Computed values

When a P dopant on a S site (P_{S}) in tetragonal GeS₂ [I4̄2d] is calculated with HSE06, the (3+/+) thermodynamic transition level above the valence band edge is 0.41 eV, the (3+/+) thermodynamic transition level below the conduction band edge is 3.29 eV, the (+/0) thermodynamic transition level above the valence band edge is 0.78 eV, the (+/0) thermodynamic transition level below the conduction band edge is 2.92 eV, the (0/-) thermodynamic transition level above the valence band edge is 1.92 eV and the (0/-) thermodynamic transition level below the conduction band edge is 1.78 eV.

When a missing B atom (V_{B}) in monoclinic SrMgB₂O₅ [P2₁/c] (on the 4e position, fractional coordinates 0.18, 0.09, 0.43) is calculated with HSE06, the (-/3-) thermodynamic transition level above the valence band edge is 3.80 eV and the (-/3-) thermodynamic transition level below the conduction band edge is 2.82 eV.

When a N dopant on a Se site (N_{Se}) in tetragonal Mg₂TeSe [I4̄2d] is calculated with r2SCAN+rVV10 with HSE06 band edges (remark: further charges may be stable), the (0/-) thermodynamic transition level above the valence band edge is 0.79 eV and the (0/-) thermodynamic transition level below the conduction band edge is 2.48 eV.

We ran DD-RSH-CAM on interstitial H in NdOCl [P4/nmm] (remark: 4f levels left out) and found that its (+/-) thermodynamic transition level above the valence band edge is 4.90 eV and its (+/-) thermodynamic transition level below the conduction band edge is 2.34 eV.

When a Cl dopant on an O site (Cl_{O}) in triclinic C₁₆H₁₆O₅S [P1̄] (Wyckoff position 2i (0.1, 0.23, 0.45)) is calculated with r2SCAN+rVV10 with HSE06 band edges (remark: further charges may be stable), the (+/0) thermodynamic transition level above the valence band edge is 1.06 eV and the (+/0) thermodynamic transition level below the conduction band edge is 2.74 eV.

We ran DD-RSH-CAM on a Li dopant on a Sr site (Li_{Sr}) in rock-salt SrO [Fm3̄m] (remark: further charges may be stable) and found that its (0/-) thermodynamic transition level above the valence band edge is 1.95 eV and its (0/-) thermodynamic transition level below the conduction band edge is 4.44 eV.

When a Se-on-Zn antisite (Se_{Zn}) in rhombohedral Zn₄SeS₃ [R3m] (3a (0, 0, 0.5)) is calculated with DD-RSH-CAM (remark: further charges may be stable), the (-/2-) thermodynamic transition level above the valence band edge is 2.44 eV and the (-/2-) thermodynamic transition level below the conduction band edge is 0.90 eV.

We ran DD-RSH-CAM on Al on Mg's site in Cu2MgSiTeSe3 [Cm] and found that its (+/0) thermodynamic transition level above the valence band edge is 1.87 eV and its (+/0) thermodynamic transition level below the conduction band edge is 0.40 eV.

We ran r2SCAN on a H dopant on an O site (H_{O}) in silicon-oxygen glass (33.3 at.% Si and 66.7 at.% O) (arithmetic mean over sites) (remark: the same calculation in HSE06 failed its lab check; a learned potential made the glass) and found that its (+/0) thermodynamic transition level above the valence band edge is 3.65 eV, its (0/-) thermodynamic transition level above the valence band edge is 4.55 eV and its (+/-) thermodynamic transition level above the valence band edge is 4.10 eV.

We ran HSE06 on a N dopant on a Te site (N_{Te}) in orthorhombic Sc₂TeS₂ [Immm] and found that its (0/-) thermodynamic transition level above the valence band edge is 0.01 eV and its (0/-) thermodynamic transition level below the conduction band edge is 1.52 eV.

We ran DD-RSH-CAM on F on Se's site in Sb4Se3S3 [Pmc21] (site 2a at 0 0.05 0.69) and found that its (+/-) thermodynamic transition level above the valence band edge is 1.28 eV and its (+/-) thermodynamic transition level below the conduction band edge is 0.15 eV.

When N on O's site in Y2(CO3)3 [I213] (site 24c at 0.0 0.37 0.27) is calculated with HSE06, the (3+/2+) thermodynamic transition level above the valence band edge is 0.29 eV, the (3+/2+) thermodynamic transition level below the conduction band edge is 7.44 eV, the (2+/+) thermodynamic transition level above the valence band edge is 1.59 eV, the (2+/+) thermodynamic transition level below the conduction band edge is 6.14 eV, the (+/0) thermodynamic transition level above the valence band edge is 2.72 eV and the (+/0) thermodynamic transition level below the conduction band edge is 5.01 eV.